CsLa₂AgHgTe₅ (space group P2₁/c, #14)
functional: r2SCAN
magnetization M: 0.00 μB/atom

CsK3Cl4 (space group Cmmm), +3% biaxial strain in the (010) plane
functional: HSE06
distance from Cl to its farthest first-shell neighbor: 3.478 angstrom
ε_zz (z normal to the (010) plane): -1.002 %

(110)-oriented CuHg₂AlTe₄ surface (space group Pmn2₁, #31), terminated by Al over Te
functional: r²SCAN+rVV10
outward relaxation of surface Al atoms relative to the slab center: -0.79 angstrom

Tl5Se2I (space group I4/mcm)
functional: r²SCAN+rVV10
Tl 6s orbital occupancy per atom: 1.8
centre of gravity of the occupied Tl 6s states with respect to the top of the valence band: -5.00 eV
Tl 6p orbital occupancy per atom: 1.1
Se 4p orbital occupancy per atom: 4.5
centre of gravity of the occupied Se 4p states with respect to the top of the valence band: -2.03 eV
I 5p orbital occupancy per atom: 5.1

ordered Cd₀.₇₅Zn₀.₂₅Se (space group P-43m, #215)
functional: r2SCAN
Fröhlich binding energy for holes: 27 meV
electron Fröhlich polaron binding energy: 10 meV

Ca₂PN₃ (space group Cmce, #64)
functional: DD-RSH-CAM
calculated DD-RSH-CAM minimum direct gap minus fundamental gap: 0.04 eV

Rb₅UTe₅ (space group C2/m, #12)
functional: r²SCAN+rVV10 shifted to the HSE06 gap
calculated absorption onset relative to the band gap: 0.07 eV
lowest photon energy with direct absorption coefficient α_dir ≥ 10 μm⁻¹: 1.33 eV
direct absorption coefficient at 589 nm: 9.6 per μm
ideal solar cell efficiency for a 0.5 μm thick absorber with direct absorption only: 30.3 %

V3Sb4 (space group C2/m)
functional: r2SCAN
C11: 173 GPa
C12: 38.8 GPa
C13: 30.9 GPa
C22: 150 GPa
C23: 52.7 GPa
C33: 159 GPa

Pb₂V₂O₅(SeO₃)₂ (space group P-1, #2)
functional: r²SCAN shifted to the HSE06 gap
long-wavelength index of refraction: 2.20
high-frequency dielectric constant: 4.83
refractive index at 589 nm: 2.29
optical birefringence (λ → ∞): 0.167
birefringence value (Δn) at λ = 589 nm: 0.196
Abbe no.: 18

Zr3Ga (space group Pmmn)
functional: LDA
formation enthalpy: -0.32 eV per atom

DyRhO3 (space group Pnma), (121) surface
functional: r2SCAN
surface energy: 1.83 J/m2

NbIrSe₄ (space group Cm, #8)
functional: r²SCAN+rVV10
average Ir Bader charge: 0.09 e
average Nb Bader charge: 1.69 e
average Se Bader charge: -0.45 e

RbLiNd₂S₄ (space group Cmcm, #63)
functional: r²SCAN+rVV10
electron mass parallel to the a-axis: 0.30 m₀
electron m* (∥ b): 0.76 m₀
electron m* (∥ c): 1.9 m₀

Pt2Ni3 (space group I4/mmm), (101) surface, 7.9 Å film
functional: r2SCAN
nearest-neighbor distance averaged over all atoms: 2.422 angstrom
z_max − z_min of the slab's atomic positions: 6.998 angstrom
shortest interatomic distance: 2.334 angstrom

Ag4CaSb2 (space group R-3m)
functional: r2SCAN
electronic density of states near the Fermi level (within about 0.2 eV): 0.134 states/eV per atom

NiIrGaAl (space group P4mm)
functional: r2SCAN
spectral position of the reflectivity minimum: 470 nm
reflectance at the dip: 37 %

Mo₃PtN (space group Pm-3m, #221)
functional: r2SCAN
d_NN(Mo–N): 2.04 angstrom
d_NN(Mo–Pt): 2.88 angstrom

MgNi₆In₈ (space group R-3, #148)
functional: r2SCAN
d_NN(Ni–In): 2.59 angstrom
d_NN(Mg–Ni): 2.65 angstrom

SrAg₂GaIn (space group Imm2, #44)
functional: LDA
volume per atom: 22.0 A^3/atom

(111)-oriented Fe₃NiN surface (space group Pm-3m, #221), terminated by half a layer of N over Fe₃Ni
functional: r2SCAN
local magnetic moment of the topmost Fe atoms: 2.73 μB
local magnetic moment of the topmost Ni atoms: 0.90 μB

Ti₃B₂O (space group C2/m, #12)
functional: PBEsol+DMFT
largest screened d-shell local moment in the paramagnetic phase: 0.061 μB
maximum short-time (τ = 0) d-shell moment: 1.513 μB
quasiparticle mass enhancement: 1.091

AgAsO₃ (space group C2/c, #15)
functional: r²SCAN shifted to the HSE06 gap
calculated absorption onset relative to the band gap: 0.58 eV
lowest photon energy with direct absorption coefficient α_dir ≥ 10 μm⁻¹: 4.33 eV
direct absorption coefficient at 589 nm: 0.00 per μm
ideal solar cell efficiency for a 0.5 μm thick absorber with direct absorption only: 6.1 %

YMg₅Ir (space group Cmcm, #63)
functional: r2SCAN
imaginary part of the interband dielectric function at 3 eV: 11
imaginary part of the interband dielectric function at 5 eV: 3.2

Ba₃MgAu₃ (space group C2/m, #12)
functional: r2SCAN
density of electronic states at ε_F: 0.66 per eV per atom

NbWCu₂Al₄ (space group C2, #5)
functional: HSE06
calculated bandgap energy: 0.00 eV

La₃CoTe (space group Pnma, #62)
functional: r²SCAN+rVV10
V_zz(Co): 16.3 ×10²¹ V/m²
η of the EFG at Co: 0.30
magnitude of the Co quadrupole coupling constant: 166 MHz
highest nuclear quadrupole resonance frequency of cobalt: 35.2 MHz
V_zz(Te): 4.51 ×10²¹ V/m²
η of the EFG at Te: 0.24

Rh₂NiGa (space group Fm-3m, #225)
functional: r2SCAN
imaginary part of the interband dielectric function at 0.5 eV: 8.2
imaginary part of the interband dielectric function at 0.75 eV: 11
imaginary part of the interband dielectric function at 1 eV: 25
imaginary part of the interband dielectric function at 1.25 eV: 45
imaginary part of the interband dielectric function at 1.5 eV: 40
imaginary part of the interband dielectric function at 2 eV: 36

BaCaS2 (space group P63/mmc)
functional: r²SCAN+rVV10
m_e*: 0.58 m₀

alpha-ZnP2O6 (space group C2/c)
functional: r2SCAN
percent change in lattice parameter a per 1% change in volume: 0.36
Δb/b (%) per 1% ΔV/V: 0.46
percent c-axis strain at 1% volumetric strain: 0.19

AgBC₄N₄ (space group P-43m, #215), +1.5% [111] uniaxial strain
functional: PBEsol
lowest Γ-point phonon frequency excluding acoustic modes (imaginary reported as negative): 54.26 cm⁻¹
mean high-frequency relative permittivity: 2.628
isotropically averaged refractive index n(λ → ∞): 1.621
birefringence Δn (n_e − n_o): 0.013

Fe₃Ni₃Pt (space group I4mm, #107)
functional: PBEsol
calculated bandgap energy: 0.00 eV

Pd₄Ag₃Bi (space group I4/mmm, #139)
functional: r2SCAN
volume per atom: 17.0 A^3/atom